Calculated properties

- AlB2-type TiB2 (space group P6/mmm), at 7.5 GPa: PBEsol entropy at 298.15 K 25.740 J/(mol K); vs experiment: TiB2 (hexagonal, P6/mmm) at ambient pressure: standard entropy 28.5 J/(mol K) (298 K)
- ordered Ge0.75Si0.25 (space group P-4m2): PBEsol entropy at 298.15 K 28.93 J/(mol K)
- AgAl (space group P63/mmc): PET-OMAD-S (machine-learned potential) entropy at 298.15 K 69.86 J/(mol K)
- CuAl3 (space group I4/mmm): PBEsol entropy at 298.15 K 123.60 J/(mol K)
- Al3PSb2 (space group P3m1): PET-OMAD-S (machine-learned potential) entropy at 298.15 K 180.60 J/(mol K)
- hexagonal-diamond germanium (Ge), initial structure: lonsdaleite: PBEsol entropy at 298.15 K 32.45 J/(mol K); vs experiment: Ge (cubic, Fd-3m): standard entropy 31.09 J/(mol K) (298.15 K)
- ordered Ti0.5Hf0.5C (space group P4/mmm): PBEsol entropy at 298.15 K 32.62 J/(mol K)
- sodium yttrium oxide (NaYO2) (space group R-3m): PET-OMAD-S (machine-learned potential) entropy at 298.15 K 91.60 J/(mol K)
- BeZnSeTe (space group R3m): PBEsol entropy at 298.15 K 123.88 J/(mol K)
- B2NAs (space group P-4m2): PET-OMAD-S (machine-learned potential) entropy at 298.15 K 47.48 J/(mol K)
- Ta3NbC4 (space group P4/mmm): PET-OMAD-S (machine-learned potential) entropy at 298.15 K 182.40 J/(mol K)
- wurtzite indium antimonide (InSb), starting from the wurtzite structure: PET-OMAD-S (machine-learned potential) entropy at 298.15 K 89.84 J/(mol K); vs experiment: InSb (F-43m): standard entropy 86.2 J/(mol K) (298.15 K)
- CuAl (space group P-6m2): PBEsol entropy at 298.15 K 59.96 J/(mol K)
- CuPt-ordered In0.5Ga0.5P (space group R3m): PET-OMAD-S (machine-learned potential) entropy at 298.15 K 59.86 J/(mol K)
- omega-phase titanium (Ti): PET-OMAD-S (machine-learned potential) entropy at 298.15 K 30.16 J/(mol K); vs experiment: Ti (hexagonal, P63/mmc): standard entropy 30.7 J/(mol K) (298 K)
- Pb2CdS3 (space group P-3m1): PET-OMAD-S (machine-learned potential) entropy at 298.15 K 260.46 J/(mol K)